Calculated properties

r2SCAN meta-GGA run on orthorhombic La₂NiSi in Amm2, (013) facet, spin polarization neglected finished: surface energy = 0.96 J/m2